Simulation summary

NbS2, sheet, two layers, turned 180°, S over S by PBE+D2 → DOS within ~0.2 eV of E$_F$ 0.564 states/eV per atom
AlB2-type NbB$_2$ in P6/mmm, hexagonal, ε_[11$\bar{2}$0] = +1%, uniaxial by LDA → DOS within ~0.2 eV of E$_F$ 0.335 states/eV per atom, mean Fermi velocity ⟨v$_F$⟩ 8.215 10⁵ m/s